Computed values

When Er7Si2Po2 (Imm2) is calculated with r²SCAN (remark: 4f moments left out), the maximum local magnetic moment is 0.14 μB, the saturation magnetic polarisation J$_{s}$ is 0.07 T and the unsigned degree of spin polarisation at E$_{F}$ is 13 %.
When intermetallic Pa$_{2}$HfIn$_{4}$ (P4/mbm, tetragonal) is calculated with r²SCAN, the transport spin polarization (negative if minority spins dominate) is 0.0 %, the lowest Drude plasma frequency in any crystal direction is 2.12 eV, the intraband plasma frequency maximised over crystal directions is 3.44 eV, the bulk resistivity times mean free path, ρ$_{0λ}$ is 21.1 10⁻¹⁶ Ω m², the ρλ along the best axis is 14.4 10⁻¹⁶ Ω m² and the ρ × λ (worst-case axis) is 27.4 10⁻¹⁶ Ω m².